Computed values

With DFT (r2SCAN), we obtain for ordered Mg0.5Zn0.5S (R3m) (remark: signs depend on the cell's orientation) an EO coefficient r22 of -1.14 pm/V, an EO coefficient r33 of 0.68 pm/V, an EO coefficient r13 of -0.58 pm/V and an EO coefficient r51 of -0.41 pm/V.
Calculations on CuGaTeS (Cc) with DFT (r2SCAN) (remark: signs depend on the cell's orientation) yield an EO coefficient r23 of -4.01 pm/V, an EO coefficient r42 of -3.97 pm/V, an EO coefficient r51 of 3.79 pm/V, an EO coefficient r13 of 3.72 pm/V, an EO coefficient r53 of 2.34 pm/V and an EO coefficient r31 of 1.34 pm/V.
Calculations on Pb2TiO(SeO3)2ClF (P2_1) with DFT (r2SCAN) (remark: signs depend on the cell's orientation) yield an EO coefficient r61 of -0.28 pm/V and an EO coefficient r63 of 0.20 pm/V.
With r2SCAN and r2SCAN+rVV10, we obtain for LiBrO4·3H2O (P6_3mc) (remark: signs depend on the cell's orientation) an EO coefficient r33 of -1.85 pm/V, an EO coefficient r13 of 1.36 pm/V and an EO coefficient r51 of 1.06 pm/V.
Calculations on Sn(PF6)F (P1) with r2SCAN and r2SCAN+rVV10 (remark: signs depend on the cell's orientation) yield an EO coefficient r21 of -0.29 pm/V, an EO coefficient r12 of -0.22 pm/V, an EO coefficient r61 of -0.22 pm/V, an EO coefficient r32 of 0.20 pm/V, an EO coefficient r43 of -0.17 pm/V and an EO coefficient r52 of 0.06 pm/V.
With DFT (r2SCAN), we obtain for the barium platinum oxide BaPtO3 (P6_3mc) (remark: signs depend on the cell's orientation) an EO coefficient r33 of 1.10 pm/V, an EO coefficient r13 of 1.04 pm/V and an EO coefficient r51 of 0.66 pm/V.
Calculations on ordered Ga0.5Al0.5PO4 (C2) with DFT (r2SCAN) (remark: signs depend on the cell's orientation) yield an EO coefficient r52 of 0.15 pm/V and an EO coefficient r22 of 0.01 pm/V.
With DFT (r2SCAN), we obtain for langasite-type Sr3Al3NbSi2O14 (remark: signs depend on the cell's orientation) an EO coefficient r11 of 0.66 pm/V and an EO coefficient r41 of -0.15 pm/V.
With DFT (r2SCAN), we obtain for Na2ZnSiO4 (Pc) (remark: signs depend on the cell's orientation) an EO coefficient r53 of 0.37 pm/V, an EO coefficient r62 of 0.28 pm/V, an EO coefficient r21 of 0.18 pm/V and an EO coefficient r33 of -0.02 pm/V.
Calculations on the bismuth aluminum selenide BiAlSe3 (Ama2) with r2SCAN and r2SCAN+rVV10 (remark: signs depend on the cell's orientation) yield an EO coefficient r42 of -2.94 pm/V, an EO coefficient r51 of 2.73 pm/V, an EO coefficient r23 of -2.65 pm/V, an EO coefficient r33 of -1.27 pm/V and an EO coefficient r13 of 0.81 pm/V.
With DFT (r2SCAN), we obtain for Ca2TiO(PO4)2 (Cc) (remark: signs depend on the cell's orientation) an EO coefficient r23 of -5.71 pm/V, an EO coefficient r21 of -3.38 pm/V, an EO coefficient r42 of -1.52 pm/V and an EO coefficient r62 of -1.11 pm/V.
Calculations on BaMg2Ga2N4 (Cm) with DFT (r2SCAN) (remark: signs depend on the cell's orientation) yield an EO coefficient r23 of -0.63 pm/V, an EO coefficient r42 of -0.31 pm/V, an EO coefficient r51 of 0.25 pm/V and an EO coefficient r13 of 0.23 pm/V.
With DFT (r2SCAN), we obtain for ordered BeSn0.5Ge0.5P2 (I-4) (remark: signs depend on the cell's orientation) an EO coefficient r63 of -1.22 pm/V, an EO coefficient r41 of -0.93 pm/V, an EO coefficient r51 of 0.22 pm/V and an EO coefficient r13 of 0.13 pm/V.
Calculations on SrZn(AsO4)(OH) (P2_12_12_1) with DFT (r2SCAN) (remark: signs depend on the cell's orientation) yield an EO coefficient r41 of -0.34 pm/V, an EO coefficient r63 of -0.19 pm/V and an EO coefficient r52 of -0.17 pm/V.
Calculations on Mg4B6O13 (I-43m) with DFT (r2SCAN) (remark: signs depend on the cell's orientation) yield an EO coefficient r41 of -0.37 pm/V.
With DFT (r2SCAN), we obtain for the niobium molybdenum oxide Nb12MoO33 (P1) (remark: signs depend on the cell's orientation) an EO coefficient r51 of -0.01 pm/V, an EO coefficient r43 of 0.01 pm/V, an EO coefficient r13 of 0.01 pm/V, an EO coefficient r22 of -0.01 pm/V, an EO coefficient r23 of -0.01 pm/V and an EO coefficient r33 of 0.00 pm/V.
Calculations on W2MoSe2S4 (P-6m2) with r2SCAN and r2SCAN+rVV10 (remark: signs depend on the cell's orientation) yield an EO coefficient r22 of 0.42 pm/V.
With r2SCAN and r2SCAN+rVV10, we obtain for ErAgTe2 (P-421m) (remark: signs depend on the cell's orientation) an EO coefficient r41 of 1.16 pm/V and an EO coefficient r63 of 0.23 pm/V.
Calculations on Sr4BiNTe (I4mm) with r2SCAN and r2SCAN+rVV10 (remark: signs depend on the cell's orientation) yield an EO coefficient r13 of 2.83 pm/V, an EO coefficient r33 of 0.51 pm/V and an EO coefficient r51 of 0.28 pm/V.
Calculations on the barium yttrium scandium oxide Ba2YScO5 (Cmc2_1) with DFT (r2SCAN) (remark: signs depend on the cell's orientation) yield an EO coefficient r13 of 1.93 pm/V, an EO coefficient r42 of 1.25 pm/V, an EO coefficient r23 of 1.23 pm/V, an EO coefficient r51 of 1.01 pm/V and an EO coefficient r33 of 0.20 pm/V.
With DFT (r2SCAN), we obtain for ZnTeO4 (Pnc2) (remark: signs depend on the cell's orientation) an EO coefficient r51 of -1.52 pm/V, an EO coefficient r42 of -1.45 pm/V, an EO coefficient r13 of -1.28 pm/V, an EO coefficient r23 of -0.96 pm/V and an EO coefficient r33 of -0.46 pm/V.
Calculations on La4As2O4S5 (P1) with DFT (r2SCAN) (remark: signs depend on the cell's orientation) yield an EO coefficient r41 of 0.31 pm/V, an EO coefficient r52 of 0.27 pm/V, an EO coefficient r31 of -0.26 pm/V, an EO coefficient r62 of -0.24 pm/V, an EO coefficient r42 of 0.11 pm/V and an EO coefficient r53 of -0.01 pm/V.
With DFT (r2SCAN), we obtain for ordered YAgSe0.5S1.5 (Cm) (remark: signs depend on the cell's orientation) an EO coefficient r33 of 1.81 pm/V, an EO coefficient r51 of 0.82 pm/V, an EO coefficient r11 of 0.80 pm/V, an EO coefficient r13 of 0.73 pm/V, an EO coefficient r53 of -0.67 pm/V and an EO coefficient r42 of -0.61 pm/V.
With r2SCAN and r2SCAN+rVV10, we obtain for As2O3 (P2_1) (remark: signs depend on the cell's orientation) an EO coefficient r43 of -0.01 pm/V and an EO coefficient r41 of 0.00 pm/V.
Calculations on W2MoSe4S2 (P3m1) with r2SCAN and r2SCAN+rVV10 (remark: signs depend on the cell's orientation) yield an EO coefficient r33 of 0.60 pm/V, an EO coefficient r22 of 0.39 pm/V, an EO coefficient r51 of -0.21 pm/V and an EO coefficient r13 of -0.07 pm/V.
With r2SCAN and r2SCAN+rVV10, we obtain for AlPSe3S (P1) (remark: signs depend on the cell's orientation) an EO coefficient r52 of -4.51 pm/V, an EO coefficient r41 of -4.34 pm/V, an EO coefficient r63 of -3.98 pm/V, an EO coefficient r51 of 1.98 pm/V, an EO coefficient r11 of 1.55 pm/V and an EO coefficient r22 of 1.47 pm/V.
Calculations on ordered PbZr0.75Ti0.25O3 (Pm) with DFT (r2SCAN) (remark: signs depend on the cell's orientation) yield an EO coefficient r33 of 15.3 pm/V, an EO coefficient r62 of -10.8 pm/V, an EO coefficient r21 of -6.76 pm/V, an EO coefficient r53 of -6.55 pm/V, an EO coefficient r11 of -5.20 pm/V and an EO coefficient r42 of 3.06 pm/V.
Calculations on Zn2AlO2N (Cmc2_1) with DFT (r2SCAN) (remark: signs depend on the cell's orientation) yield an EO coefficient r33 of -1.64 pm/V, an EO coefficient r13 of 1.19 pm/V, an EO coefficient r51 of 0.72 pm/V, an EO coefficient r23 of 0.45 pm/V and an EO coefficient r42 of 0.22 pm/V.
With r2SCAN and r2SCAN+rVV10, we obtain for ordered MgTe0.8Se0.2 (P3m1) (remark: signs depend on the cell's orientation) an EO coefficient r13 of -0.48 pm/V, an EO coefficient r51 of -0.40 pm/V, an EO coefficient r33 of -0.21 pm/V and an EO coefficient r22 of 0.08 pm/V.